At the r²SCAN with spin–orbit coupling level, holes in Hg4TeSe2S (I-42m) (remark: The undoped crystal's own electrons and holes change the coefficient by 10 μV/K or more up to 10¹⁹ per cm³ at 300 K, up to 10²⁰ at 600 K and up to 10²⁰ at 900 K, and the second set's often at heavier doping and lower temperature too. Those values, of which some even have their sign reversed, hang on the gap, and on giving electrons and holes the same relaxation time. r2SCAN usually makes a gap too narrow. HSE06 gives these bands a gap of 0.03 eV) shows a thermoelectric power at 300 K and a carrier density of 1e+18 cm⁻³ of -48 μV/K, a thermoelectric power at 300 K and a carrier density of 1e+19 cm⁻³ of 99 μV/K, a thermoelectric power at 300 K and a carrier density of 1e+20 cm⁻³ of 117 μV/K and a thermoelectric power at 300 K and a carrier density of 1e+21 cm⁻³ of 47 μV/K.
According to HSE06 with spin–orbit coupling, mobile electrons in BaAl2O4 (Ama2) has a thermoelectric power at 300 K and a carrier density of 1e+18 cm⁻³ of -392 μV/K, a thermoelectric power at 300 K and a carrier density of 1e+19 cm⁻³ of -202 μV/K and a thermoelectric power at 300 K and a carrier density of 1e+20 cm⁻³ of -63 μV/K.
According to r²SCAN with spin–orbit coupling, holes in KTiPSe5 (C2/m) (remark: The undoped crystal's own electrons and holes change the coefficient by 10 μV/K or more up to 10¹⁹ per cm³ at 900 K, and the second set's often at heavier doping and lower temperature too. Those values hang on the gap, and on giving electrons and holes the same relaxation time. r2SCAN usually makes a gap too narrow. HSE06 gives these bands a gap of 1.63 eV) has a thermoelectric power at 300 K and a carrier density of 1e+18 cm⁻³ of 626 μV/K, a thermoelectric power at 300 K and a carrier density of 1e+19 cm⁻³ of 428 μV/K, a thermoelectric power at 300 K and a carrier density of 1e+20 cm⁻³ of 235 μV/K and a thermoelectric power at 300 K and a carrier density of 1e+21 cm⁻³ of 68 μV/K.
At the HSE06 with spin–orbit coupling level, holes in ZrMo2O8 (C2/c) shows a thermoelectric power at 300 K and a carrier density of 1e+18 cm⁻³ of 700 μV/K, a thermoelectric power at 300 K and a carrier density of 1e+19 cm⁻³ of 502 μV/K, a thermoelectric power at 300 K and a carrier density of 1e+20 cm⁻³ of 310 μV/K and a thermoelectric power at 300 K and a carrier density of 1e+21 cm⁻³ of 143 μV/K.
According to r²SCAN with spin–orbit coupling, holes in La3YO6 (Ia-3) has a thermoelectric power at 300 K and a carrier density of 1e+18 cm⁻³ of 553 μV/K, a thermoelectric power at 300 K and a carrier density of 1e+19 cm⁻³ of 357 μV/K, a thermoelectric power at 300 K and a carrier density of 1e+20 cm⁻³ of 177 μV/K and a thermoelectric power at 300 K and a carrier density of 1e+21 cm⁻³ of 56 μV/K.
According to r²SCAN with spin–orbit coupling, holes in SrGe4O9 (P321) (remark: The holes are so heavy that they may hop rather than move in bands, which the calculation assumes) has a thermoelectric power at 300 K and a carrier density of 1e+18 cm⁻³ of 801 μV/K, a thermoelectric power at 300 K and a carrier density of 1e+19 cm⁻³ of 603 μV/K, a thermoelectric power at 300 K and a carrier density of 1e+20 cm⁻³ of 404 μV/K and a thermoelectric power at 300 K and a carrier density of 1e+21 cm⁻³ of 200 μV/K.
At the HSE06 with spin–orbit coupling level, holes in Ir6Sn5B2 (P-62m) shows a thermoelectric power at 300 K and a carrier density of 1e+18 cm⁻³ of -1 μV/K, a thermoelectric power at 300 K and a carrier density of 1e+19 cm⁻³ of -1 μV/K, a thermoelectric power at 300 K and a carrier density of 1e+20 cm⁻³ of 0 μV/K and a thermoelectric power at 300 K and a carrier density of 1e+21 cm⁻³ of 8 μV/K.
At the HSE06 with spin–orbit coupling level, mobile electrons in chalcopyrite ZnSnAs2 shows a thermoelectric power at 300 K and a carrier density of 1e+18 cm⁻³ of -132 μV/K and a thermoelectric power at 300 K and a carrier density of 1e+19 cm⁻³ of -41 μV/K.
According to HSE06 with spin–orbit coupling, mobile electrons in Pb2O3 (R-3) has a thermoelectric power at 300 K and a carrier density of 1e+18 cm⁻³ of -537 μV/K, a thermoelectric power at 300 K and a carrier density of 1e+19 cm⁻³ of -340 μV/K, a thermoelectric power at 300 K and a carrier density of 1e+20 cm⁻³ of -154 μV/K and a thermoelectric power at 300 K and a carrier density of 1e+21 cm⁻³ of -37 μV/K.
At the r²SCAN with spin–orbit coupling level, holes in ZnInGaSe3S (P1) shows a thermoelectric power at 300 K and a carrier density of 1e+18 cm⁻³ of 501 μV/K, a thermoelectric power at 300 K and a carrier density of 1e+19 cm⁻³ of 313 μV/K, a thermoelectric power at 300 K and a carrier density of 1e+20 cm⁻³ of 171 μV/K and a thermoelectric power at 300 K and a carrier density of 1e+21 cm⁻³ of 69 μV/K.
At the HSE06 with spin–orbit coupling level, holes in Li3Ga(BO3)2 (P-1) (remark: The holes are so heavy that they may hop rather than move in bands, which the calculation assumes) shows a thermoelectric power at 300 K and a carrier density of 1e+18 cm⁻³ of 737 μV/K, a thermoelectric power at 300 K and a carrier density of 1e+19 cm⁻³ of 538 μV/K, a thermoelectric power at 300 K and a carrier density of 1e+20 cm⁻³ of 340 μV/K and a thermoelectric power at 300 K and a carrier density of 1e+21 cm⁻³ of 144 μV/K.
According to r²SCAN with spin–orbit coupling, electrons in BiV3O9 (C2221) (remark: The electrons are so heavy that they may hop rather than move in bands, which the calculation assumes) has a thermoelectric power at 300 K and a carrier density of 1e+18 cm⁻³ of -715 μV/K, a thermoelectric power at 300 K and a carrier density of 1e+19 cm⁻³ of -517 μV/K, a thermoelectric power at 300 K and a carrier density of 1e+20 cm⁻³ of -319 μV/K and a thermoelectric power at 300 K and a carrier density of 1e+21 cm⁻³ of -121 μV/K.
At the r²SCAN with spin–orbit coupling level, mobile electrons in SrZnAsF (P4/nmm) (remark: The undoped crystal's own electrons and holes change the coefficient by 10 μV/K or more up to 10¹⁸ per cm³ at 900 K, and the second set's often at heavier doping and lower temperature too. Those values hang on the gap, and on giving electrons and holes the same relaxation time. r2SCAN usually makes a gap too narrow. HSE06 gives these bands a gap of 1.42 eV) shows a thermoelectric power at 300 K and a carrier density of 1e+18 cm⁻³ of -377 μV/K, a thermoelectric power at 300 K and a carrier density of 1e+19 cm⁻³ of -192 μV/K and a thermoelectric power at 300 K and a carrier density of 1e+20 cm⁻³ of -54 μV/K.
According to HSE06 with spin–orbit coupling, mobile electrons in BiCuSnS4 (Imma) has a thermoelectric power at 300 K and a carrier density of 1e+18 cm⁻³ of -307 μV/K, a thermoelectric power at 300 K and a carrier density of 1e+19 cm⁻³ of -133 μV/K and a thermoelectric power at 300 K and a carrier density of 1e+20 cm⁻³ of -55 μV/K.
At the r²SCAN with spin–orbit coupling level, mobile electrons in ordered Ba1.5Ca0.5Ge (Ibam) (remark: The undoped crystal's own electrons and holes change the coefficient by 10 μV/K or more up to 10¹⁸ per cm³ at 300 K, up to 10¹⁹ at 600 K and up to 10²⁰ at 900 K, and the second set's often at heavier doping and lower temperature too. Those values hang on the gap, and on giving electrons and holes the same relaxation time. r2SCAN usually makes a gap too narrow. HSE06 gives these bands a gap of 0.33 eV) shows a thermoelectric power at 300 K and a carrier density of 1e+18 cm⁻³ of -288 μV/K, a thermoelectric power at 300 K and a carrier density of 1e+19 cm⁻³ of -143 μV/K and a thermoelectric power at 300 K and a carrier density of 1e+20 cm⁻³ of -49 μV/K.
At the r²SCAN with spin–orbit coupling level, holes in Bi2OSe2 (P4/nmm) (remark: The undoped crystal's own electrons and holes change the coefficient by 10 μV/K or more up to 10¹⁹ per cm³ at 600 K and up to 10²⁰ at 900 K, and the second set's often at heavier doping and lower temperature too. Those values, of which some even have their sign reversed, hang on the gap, and on giving electrons and holes the same relaxation time. r2SCAN usually makes a gap too narrow. HSE06 gives these bands a gap of 0.48 eV) shows a thermoelectric power at 300 K and a carrier density of 1e+18 cm⁻³ of 472 μV/K, a thermoelectric power at 300 K and a carrier density of 1e+19 cm⁻³ of 275 μV/K, a thermoelectric power at 300 K and a carrier density of 1e+20 cm⁻³ of 90 μV/K and a thermoelectric power at 300 K and a carrier density of 1e+21 cm⁻³ of 60 μV/K.